DFT results

Formula  Space group  Theory  r2SCAN Sommerfeld coefficient [mJ/(mol K²)]
Tb4Se5  I4/m  r²SCAN with the coupling to phonons  9.70
CaTi3N4  R-3m  r²SCAN with the coupling to phonons  6.82
Sc3ZrTc8  P3m1  r²SCAN with the coupling to phonons  109.97
LaMgNi2Ge2  P-3m1  r²SCAN with the coupling to phonons  18.87
Ho2Pt  Pnma  r²SCAN with the coupling to phonons  9.34
MgPtGe  Pnma  r²SCAN with the coupling to phonons  3.02
Sc2AsSe  P63/mmc  r²SCAN with the coupling to phonons  6.53